First-principles data

tetragonal HfNbN in P4/nmm, tetragonal by r2SCAN meta-GGA => unit-cell volume 84.33 Å³, number of atoms in the cell 6
orthorhombic CoNiSi$_4$ in Imma, orthorhombic by r2SCAN meta-GGA => volume of the unit cell (Z = 8) 607.0 Å³
ScIn2Bi2As in P-6m2 by r2SCAN+D3(BJ) => volume of the conventional unit cell 210.0 Å³, number of formula units Z 1, volume per atom 35.00 Å³
φ-AgIn$_2$ by DFT (PBEsol) => conventional cell volume (Z = 4) 259.3 Å³
tetragonal Mn$_6$AlGe in P4/mmm, tetragonal by r2SCAN+rVV10 => conventional cell volume 103.4 Å³, number of atoms in the cell 8, volume per atom 12.93 Å³
C11H14ClN3O3S in P-1 by r2SCAN+rVV10 => volume of the conventional unit cell (66 atoms) 631.0 Å³
triclinic Mg$_4$Pt$_3$AuAlGa in P1, triclinic by r2SCAN+SOC => unit cell volume (10 atoms) 176.3 Å³
monoclinic CoCu$_4$Al$_5$ in C2/m, monoclinic by HSE06 hybrid DFT => cell volume V (Z = 2) 271.1 Å³
K8Li6Be6GeF30 in P3 by r2SCAN+rVV10 => conventional cell volume (Z = 1) 691.6 Å³
F6Na2Th in P321, trigonal by r2SCAN meta-GGA => unit cell volume 117.1 Å³, number of atoms in the cell 9
orthorhombic Rb$_2$LiPuBr$_5$ in Cmc2$_1$, orthorhombic by r2SCAN+rVV10 => conventional cell volume 1181 Å³, number of formula units Z 4, volume per atom 32.81 Å³
hexagonal Zr$_3$Co$_2$Ga$_3$ in P-62m, hexagonal by DFT (PBEsol) => unit cell volume (8 atoms) 130.2 Å³
monoclinic Nb$_3$CrC$_2$ in Cm, monoclinic by PET-OMat-S (machine-learned potential) => conventional cell volume (12 atoms) 159.2 Å³
tetragonal Al$_2$WMo in P4mm, tetragonal by PET-MAD-S 1.6 (machine-learned potential) => unit cell volume 61.23 Å³, number of formula units Z 1
trigonal Mo$_2$C in P-31m, trigonal by DFT-LDA => volume of the conventional unit cell 108.8 Å³, number of atoms in the cell 9
monoclinic Si$_3$CSe$_8$ in C2, monoclinic by HSE06 hybrid DFT => conventional cell volume 705.9 Å³, number of atoms in the cell 24, volume per atom 29.41 Å³